Crystal  Space group  Functional  Remark  Result
Zr₂Pd₂In  No. 136  r²SCAN  -  elastic stiffness constant C11 198 GPa; elastic stiffness constant C12 111 GPa; elastic stiffness constant C13 106 GPa; elastic stiffness constant C33 205 GPa; elastic stiffness constant C44 41.6 GPa; elastic stiffness constant C66 58.2 GPa
Cd₂GeAs₄  No. 62  r²SCAN  -  elastic stiffness constant C44 22.0 GPa; elastic stiffness constant C55 22.9 GPa; elastic stiffness constant C66 16.2 GPa
C₂₆H₃₈N₆S₂  No. 2  r²SCAN+rVV10  -  elastic stiffness constant C11 23.1 GPa; elastic stiffness constant C12 9.9 GPa; elastic stiffness constant C13 9.6 GPa; elastic stiffness constant C22 14.9 GPa; elastic stiffness constant C23 11.3 GPa; elastic stiffness constant C33 17.0 GPa
HoCdRhO₄  No. 74  r²SCAN  -  elastic stiffness constant C11 223 GPa; elastic stiffness constant C12 107 GPa; elastic stiffness constant C13 123 GPa; elastic stiffness constant C22 252 GPa; elastic stiffness constant C23 125 GPa; elastic stiffness constant C33 130 GPa
Sc8Fe2Au  C2/m  r²SCAN  elastically unstable  elastic stiffness constant C11 114 GPa; elastic stiffness constant C12 46.0 GPa; elastic stiffness constant C13 41.1 GPa; elastic stiffness constant C22 114 GPa; elastic stiffness constant C23 46.1 GPa; elastic stiffness constant C33 98.9 GPa
BaSr₂FeO₅  No. 71  r²SCAN+U  -  elastic stiffness constant C44 12.2 GPa; elastic stiffness constant C55 59.2 GPa; elastic stiffness constant C66 37.8 GPa
Cu₇V₆O₁₉  No. 2  r²SCAN+U  -  elastic stiffness constant C11 196 GPa; elastic stiffness constant C12 123 GPa; elastic stiffness constant C13 127 GPa; elastic stiffness constant C22 202 GPa; elastic stiffness constant C23 126 GPa; elastic stiffness constant C33 211 GPa
Cs₂SiTe₂S  No. 12  r²SCAN+rVV10  -  elastic stiffness constant C46 -0.9 GPa
MnCoGe  No. 46  r²SCAN  -  elastic stiffness constant C11 199 GPa; elastic stiffness constant C12 119 GPa; elastic stiffness constant C13 120 GPa; elastic stiffness constant C22 234 GPa; elastic stiffness constant C23 86.7 GPa; elastic stiffness constant C33 245 GPa
CoAl3O6  R3  r²SCAN+U  -  elastic stiffness constant C15 -17.9 GPa
C18H14CuN8  P-1  r²SCAN+rVV10  -  elastic stiffness constant C44 1.1 GPa; elastic stiffness constant C55 9.1 GPa; elastic stiffness constant C66 4.2 GPa; elastic stiffness constant C14 1.5 GPa; elastic stiffness constant C15 -3.4 GPa; elastic stiffness constant C16 -3.8 GPa
Cs₃VO(CO₃)(O₂)₂  No. 8  r²SCAN  -  elastic stiffness constant C44 12.9 GPa; elastic stiffness constant C55 10.8 GPa; elastic stiffness constant C66 5.5 GPa; elastic stiffness constant C15 -0.5 GPa; elastic stiffness constant C25 -1.0 GPa; elastic stiffness constant C35 -1.0 GPa
Ba₅(BO₃)₃Cl  No. 20  r²SCAN  -  elastic stiffness constant C44 21.8 GPa; elastic stiffness constant C55 24.6 GPa; elastic stiffness constant C66 18.1 GPa
C₂₀H₂₈Cd₃N₂O₂₀  No. 2  r²SCAN+rVV10  -  elastic stiffness constant C24 -7.6 GPa; elastic stiffness constant C25 -7.1 GPa; elastic stiffness constant C26 -28.8 GPa; elastic stiffness constant C34 -6.2 GPa; elastic stiffness constant C35 -11.1 GPa; elastic stiffness constant C36 -15.6 GPa
La₈In₃  No. 12  r²SCAN  -  elastic stiffness constant C46 -2.9 GPa
Nb₂VTe₄  No. 12  r²SCAN  -  elastic stiffness constant C11 116 GPa; elastic stiffness constant C12 32.8 GPa; elastic stiffness constant C13 26.0 GPa; elastic stiffness constant C22 121 GPa; elastic stiffness constant C23 44.4 GPa; elastic stiffness constant C33 154 GPa
ZnCr₂VO₆  No. 1  r²SCAN+U  -  elastic stiffness constant C45 6.4 GPa; elastic stiffness constant C46 -7.6 GPa; elastic stiffness constant C56 0.3 GPa
Ba₃CaPd₂  No. 12  r²SCAN+rVV10  -  elastic stiffness constant C44 6.2 GPa; elastic stiffness constant C55 5.4 GPa; elastic stiffness constant C66 9.6 GPa; elastic stiffness constant C15 2.1 GPa; elastic stiffness constant C25 1.3 GPa; elastic stiffness constant C35 5.0 GPa
sodium ozonide  No. 44  r²SCAN and HSE06  -  elastic stiffness constant C11 35.4 GPa; elastic stiffness constant C12 27.2 GPa; elastic stiffness constant C13 17.3 GPa; elastic stiffness constant C22 88.9 GPa; elastic stiffness constant C23 21.9 GPa; elastic stiffness constant C33 36.5 GPa
BaAgPdF6  P1  r²SCAN  -  elastic stiffness constant C11 80.4 GPa; elastic stiffness constant C12 43.9 GPa; elastic stiffness constant C13 48.0 GPa; elastic stiffness constant C22 87.6 GPa; elastic stiffness constant C23 48.7 GPa; elastic stiffness constant C33 91.7 GPa
NbOI3  C2  r²SCAN+rVV10  -  elastic stiffness constant C46 0.5 GPa
Li₂BaSi  No. 59  r²SCAN  -  elastic stiffness constant C44 18.5 GPa; elastic stiffness constant C55 12.7 GPa; elastic stiffness constant C66 22.9 GPa
CrHf₃Se₆  No. 148  r²SCAN  -  elastic stiffness constant C15 5.0 GPa
Hf₂ZrP  No. 63  r²SCAN  -  elastic stiffness constant C11 204 GPa; elastic stiffness constant C12 89.4 GPa; elastic stiffness constant C13 131 GPa; elastic stiffness constant C22 243 GPa; elastic stiffness constant C23 72.2 GPa; elastic stiffness constant C33 207 GPa
V₃Ni₁₂Al  No. 187  r²SCAN  -  elastic stiffness constant C11 378 GPa; elastic stiffness constant C12 167 GPa; elastic stiffness constant C13 134 GPa; elastic stiffness constant C33 420 GPa; elastic stiffness constant C44 85.9 GPa
Ag₄NiF₇  No. 2  r²SCAN+U  -  elastic stiffness constant C11 176 GPa; elastic stiffness constant C12 60.4 GPa; elastic stiffness constant C13 53.7 GPa; elastic stiffness constant C22 79.5 GPa; elastic stiffness constant C23 45.8 GPa; elastic stiffness constant C33 75.4 GPa
InTi5Se2S6  C2/m  r²SCAN  -  elastic stiffness constant C11 117 GPa; elastic stiffness constant C12 22.1 GPa; elastic stiffness constant C13 42.1 GPa; elastic stiffness constant C22 137 GPa; elastic stiffness constant C23 41.2 GPa; elastic stiffness constant C33 110 GPa
V₄Cr₃Co  No. 47  r²SCAN  -  elastic stiffness constant C11 296 GPa; elastic stiffness constant C12 60.8 GPa; elastic stiffness constant C13 46.1 GPa; elastic stiffness constant C22 247 GPa; elastic stiffness constant C23 108 GPa; elastic stiffness constant C33 246 GPa
MnTi₃(PO₄)₆  No. 146  r²SCAN+U  -  elastic stiffness constant C11 111 GPa; elastic stiffness constant C13 34.3 GPa; elastic stiffness constant C33 71.5 GPa
ZnGaON  No. 29  r²SCAN  -  elastic stiffness constant C11 282 GPa; elastic stiffness constant C12 128 GPa; elastic stiffness constant C13 101 GPa; elastic stiffness constant C22 275 GPa; elastic stiffness constant C23 103 GPa; elastic stiffness constant C33 312 GPa
Ga₃AlN₄  No. 215  r²SCAN  -  elastic stiffness constant C11 290 GPa; elastic stiffness constant C12 155 GPa; elastic stiffness constant C44 168 GPa
hafnium trisulfide  No. 11  r²SCAN+rVV10  -  elastic stiffness constant C46 0.7 GPa